Simulation summary

We ran r2SCAN+U on Bi1 Fe1 O3 (C2/c) and found that its single-crystal elastic constant C46 is -6.9 GPa.
When La3AlS6 (Cmc21) is calculated with r2SCAN+rVV10 and r2SCAN, the single-crystal elastic constant C44 is 22.6 GPa, the single-crystal elastic constant C55 is 19.3 GPa and the single-crystal elastic constant C66 is 21.8 GPa.
We ran DFT (r2SCAN) on Ga1 H2 Rb1 (Pnma) and found that its single-crystal elastic constant C11 is 26.7 GPa, its single-crystal elastic constant C12 is 8.1 GPa, its single-crystal elastic constant C13 is 12.2 GPa, its single-crystal elastic constant C22 is 65.9 GPa, its single-crystal elastic constant C23 is 10.8 GPa and its single-crystal elastic constant C33 is 20.7 GPa.
When Pd5 Rh1 Ti6 (Immm) is calculated with DFT (r2SCAN), the single-crystal elastic constant C11 is 213 GPa, the single-crystal elastic constant C12 is 137 GPa, the single-crystal elastic constant C13 is 152 GPa, the single-crystal elastic constant C22 is 258 GPa, the single-crystal elastic constant C23 is 142 GPa and the single-crystal elastic constant C33 is 209 GPa.
When Co1 Ge1 In2 O6 (R3) is calculated with r2SCAN+U, the single-crystal elastic constant C11 is 318 GPa, the single-crystal elastic constant C12 is 162 GPa, the single-crystal elastic constant C13 is 100 GPa, the single-crystal elastic constant C33 is 226 GPa, the single-crystal elastic constant C44 is 63.9 GPa and the single-crystal elastic constant C14 is 14.4 GPa.
We ran DFT (r2SCAN) on CaP7 (P21/c) and found that its single-crystal elastic constant C11 is 68.7 GPa, its single-crystal elastic constant C12 is 27.0 GPa, its single-crystal elastic constant C13 is 34.0 GPa, its single-crystal elastic constant C22 is 135 GPa, its single-crystal elastic constant C23 is 21.3 GPa and its single-crystal elastic constant C33 is 60.2 GPa.
We ran DFT (r2SCAN) on Cr1 W8 (I4/mmm) and found that its single-crystal elastic constant C11 is 542 GPa, its single-crystal elastic constant C12 is 198 GPa, its single-crystal elastic constant C13 is 198 GPa, its single-crystal elastic constant C33 is 541 GPa, its single-crystal elastic constant C44 is 145 GPa and its single-crystal elastic constant C66 is 148 GPa.
When Cr1 Mg2 O6 W1 (P1) is calculated with r2SCAN+U, the single-crystal elastic constant C11 is 338 GPa, the single-crystal elastic constant C12 is 136 GPa, the single-crystal elastic constant C13 is 125 GPa, the single-crystal elastic constant C22 is 322 GPa, the single-crystal elastic constant C23 is 136 GPa and the single-crystal elastic constant C33 is 307 GPa.